Simulation summary

compound	symmetry	system	functional	remark	result	experiment
MoN	Pnma	-	DFT (PBEsol)	-	density of states N(E) averaged over approximately E_F ± 0.4 eV 0.420 states/eV per atom	-
InPSeS3	P1	p-type carriers	HSE06 + spin-orbit coupling	-	highest power factor normalised by the relaxation time at 300 K 8.5 ×10¹⁰ W/(m K² s); highest power factor normalised by the relaxation time at 600 K 22 ×10¹⁰ W/(m K² s); highest power factor normalised by the relaxation time at 900 K 31 ×10¹⁰ W/(m K² s)	-
NiIr2Te4	Fd-3m	-	r2SCAN meta-GGA	-	400–700 nm absorption cross section per volume of a sphere in water in the small-particle limit 13 μm²/μm³; 700–1350 nm absorption cross section per volume of a sphere in water in the small-particle limit 7.6 μm²/μm³	-
Si0.31Te0.51S0.18 glass	-	-	r2SCAN meta-GGA	a learned potential made the glass	static dielectric constant ε_0 9.014	-
Mn12Ge5	R32	-	r2SCAN meta-GGA	-	ΔE for the lowest-energy site swap of two unlike atoms 1.09 eV	-
AuV4C2Sb	P-6m2	-	r2SCAN meta-GGA	-	ρ 8.73 g cm⁻³	-
Nb3B4	Immm	-	r2SCAN meta-GGA	-	S11 at 0 K 2.03 1/TPa; S22 at 0 K 2.48 1/TPa; S33 at 0 K 2.06 1/TPa; S12 at 0 K -0.58 1/TPa; S13 at 0 K -0.29 1/TPa; S23 at 0 K -0.59 1/TPa	-
Al2Ga2NSb3	Cm	-	r²SCAN+SOC	-	density of states N(E) averaged over approximately E_F ± 0.2 eV 0.119 states/eV per atom	-
TaZr2C2N	I4/mmm	-	PBEsol+SOC	-	density of states N(E) averaged over approximately E_F ± 0.2 eV 0.291 states/eV per atom	-
In2ZnSeS3	P2/m	-	r²SCAN+rVV10 shifted to the HSE06 gap	-	static refractive index n(0) 2.48; electronic contribution to the dielectric constant 6.13; optical constant n at 589 nm 2.68; long-wavelength Δn 0.059; birefringence Δn at 589 nm 0.050; direct absorption edge (α = 1 μm⁻¹) 2.33 eV	-
IrPuRbO6	C2/m	-	r²SCAN+U	-	intraband plasma frequency 1.86 eV; root-mean-square Fermi velocity 4.30 ×10⁵ m/s; resistivity–mean free path product (ρλ) 62.4 ×10⁻¹⁶ Ω m²; ħω_p,min 0.92 eV; max. plasma freq. 2.77 eV; best-axis ρλ 28.0 ×10⁻¹⁶ Ω m²	-
TiCrGe	Pnma	-	r2SCAN meta-GGA	-	Fermi-level DOS projected onto Ti 3d orbitals (per eV per Ti atom) 0.84; Fermi-level DOS projected onto Cr 3d orbitals (per eV per Cr atom) 0.53; Fermi-level DOS projected onto Ge 4s orbitals (per eV per Ge atom) 0.012; Fermi-level DOS projected onto Ge 4p orbitals (per eV per Ge atom) 0.11	-
ruthenium(IV) oxide	Pa-3	-	r2SCAN meta-GGA	-	B_0 267 GPa	bulk modulus = 399 GPa (cubic Pa-3)
Pt2FeHf	P4/mmm	-	r2SCAN meta-GGA	-	ΔH_f -0.81 eV/atom	-
Al2CaAs2O7	R32	conduction-band electrons	HSE06 + spin-orbit coupling	-	thermoelectric power (TEP) at 600 K with doping of 1e+18 per cubic centimetre -703 μV K⁻¹; thermoelectric power (TEP) at 600 K with doping of 1e+19 per cubic centimetre -505 μV K⁻¹; thermoelectric power (TEP) at 600 K with doping of 1e+20 per cubic centimetre -306 μV K⁻¹; thermoelectric power (TEP) at 600 K with doping of 1e+21 per cubic centimetre -112 μV K⁻¹	-
Nb2La2N5	C2/m	-	r2SCAN meta-GGA	-	Fermi-level DOS projected onto La 5d orbitals (per eV per La atom) 0.14; Fermi-level DOS projected onto La 4f orbitals (per eV per La atom) 0.030; Fermi-level DOS projected onto Nb 4d orbitals (per eV per Nb atom) 0.36; Fermi-level DOS projected onto N 2p orbitals (per eV per N atom) 0.085	-